Simulation summary

CaPtN [P42/mmc] by r2SCAN meta-GGA -> electrical resistivity at 300 K 4.8 μΩ-cm
O12 Sr4 Ti1 Zr3 [No. 229] by GGA-PBE -> atomic volume 13.9 Å3/atom